Computed values

According to r²SCAN with HSE06 band edges, F at the Te position (F$_{Te}$) in arsenopyrite-type RuSbTe (space group P2$_1$/c, no. 14) (in the growth that favours it most) (remark: further charges may be stable) has a formation energy with the Fermi level at midgap of 2.52 eV.